orthorhombic Sr<sub>3</sub>Sn<sub>2</sub>O<sub>7</sub>(100) on a cubic SrTiO<sub>3</sub>(110) substrate, lattice match 3 by r2SCAN+rVV10 -> work of separation 1.01 J/m2, shortest film–substrate distance 1.81 Å, dipole-induced potential shift at the interface -2.80 eV
Pm-3m SrTl(110) on Ia-3 La2O3(110) by r2SCAN+rVV10 (remark: this method failed a lab check: work of separation) -> work of separation 1.21 J/m2
Pm-3m TbHg(100) on R3c LiNbO3(11-20) by r2SCAN+rVV10 (remark: this method failed a lab check: work of separation) -> work of separation 2.79 J/m2
face-centered cubic Al(100) on an orthorhombic perovskite BaTiO<sub>3</sub>(100) substrate by r2SCAN+rVV10 (remark: this method failed a lab check: work of separation) -> work of separation 1.85 J/m2
Pm-3m Sr3BiN(110) on Immm CsS(101) by r2SCAN+rVV10 -> work of separation 0.648 J/m2, shortest film–substrate distance 3.03 Å, dipole-induced potential shift at the interface 1.19 eV
tetragonal Hf<sub>2</sub>Ge(112) on an orthorhombic LaGaO<sub>3</sub>(110) substrate by r2SCAN+rVV10 (remark: this method failed a lab check: work of separation) -> work of separation 2.98 J/m2
orthorhombic ZnGeN<sub>2</sub>(100) on a hexagonal ZnO(10-10) substrate by r2SCAN+rVV10 -> work of separation 3.11 J/m2, shortest film–substrate distance 1.85 Å, dipole-induced potential shift at the interface 0.496 eV
P-4m2 AlInAs2(001) [zincblende (100)] on C2/m Al2O3(100) by r2SCAN+rVV10 -> work of separation 0.50 J/m2, shortest film–substrate distance 2.41 Å, dipole-induced potential shift at the interface 0.55 eV
body-centered cubic W(110) on a bixbyite-type Pr<sub>2</sub>O<sub>3</sub>(110) substrate by r2SCAN+rVV10 (remark: this method failed a lab check: work of separation) -> work of separation 1.58 J/m2
Fd-3m PrPt2(110) on Pnma LaAsTe(001) by r2SCAN+rVV10 (remark: this method failed a lab check: work of separation) -> work of separation 2.02 J/m2
orthorhombic Mo<sub>2</sub>C(101) on a t-ZrO<sub>2</sub>(101) substrate by r2SCAN+rVV10 (remark: this method failed a lab check: work of separation) -> work of separation 1.90 J/m2
Cmc21 Si2N2O(110) on P21/c Bi2O3(010) by r2SCAN+rVV10 -> work of separation 1.57 J/m2, shortest film–substrate distance 1.62 Å, dipole-induced potential shift at the interface 1.26 eV
rhombohedral BaNiF<sub>6</sub>(11-20) on an orthorhombic GeSe(100) substrate by r2SCAN+rVV10 -> work of separation 0.739 J/m2, shortest film–substrate distance 1.76 Å, dipole-induced potential shift at the interface 2.23 eV
tetragonal AgInSe<sub>2</sub>(101) on a tetragonal InGaSb<sub>2</sub>(100) [zincblende (110)] substrate, lattice match 2 by r2SCAN+rVV10 -> work of separation 0.693 J/m2, shortest film–substrate distance 2.65 Å, dipole-induced potential shift at the interface 0.587 eV
rhombohedral Pd<sub>20</sub>Te<sub>7</sub>(01-12) on a tetragonal BaTiO<sub>3</sub>(100) substrate by r2SCAN+rVV10 (remark: this method failed a lab check: work of separation) -> work of separation 0.99 J/m2
trigonal PtS<sub>2</sub>(0001) on a cubic Ge(111) substrate by r2SCAN+rVV10 -> work of separation 0.67 J/m2, shortest film–substrate distance 2.51 Å, dipole-induced potential shift at the interface 0.31 eV
B2 NdCd(110) on an α-SrTa<sub>2</sub>O<sub>6</sub>(001) substrate by r2SCAN+rVV10 (remark: this method failed a lab check: work of separation) -> work of separation 1.46 J/m2
Rh(111) on CoSi(110) (FeSi structure) by r2SCAN+rVV10 (remark: this method failed its lab check) -> work of separation 4.26 J/m2, metal–substrate work of adhesion W<sub>a</sub> (not exceeding 2σ_metal) 4.26 J/m2, Young's contact angle 54 degrees
TiN(001) in contact with PdSi(011) by r2SCAN+rVV10 -> work of separation 1.64 J/m2, metal–substrate work of adhesion W<sub>a</sub> (not exceeding 2σ_metal) 1.64 J/m2, Young's contact angle 95 degrees, interface distance d<sub>int</sub> 1.97 Å
cubic ZnS(110) on an orthorhombic BaPdS<sub>2</sub>(110) substrate by r2SCAN+rVV10 -> work of separation 0.51 J/m2, shortest film–substrate distance 2.36 Å, dipole-induced potential shift at the interface 1.65 eV
cubic RbI(100) on an orthorhombic AlInN<sub>2</sub>(010) [wurtzite (10-10)] substrate by r2SCAN+rVV10 -> work of separation 0.80 J/m2, shortest film–substrate distance 2.85 Å, dipole-induced potential shift at the interface -1.31 eV
trigonal Sc<sub>2</sub>C(10-10) on a monoclinic YTaO<sub>4</sub>(001) substrate by r2SCAN+rVV10 (remark: this method failed a lab check: work of separation) -> work of separation 1.54 J/m2
hexagonal Nb<sub>3</sub>Te<sub>4</sub>(10-10) on an orthorhombic CaTiO<sub>3</sub>(100) substrate by r2SCAN+rVV10 (remark: this method failed a lab check: work of separation) -> work of separation 1.32 J/m2
B2 SmRh(111) on an orthorhombic SrCaGe(001) substrate by r2SCAN+rVV10 (remark: this method failed a lab check: work of separation) -> work of separation 1.96 J/m2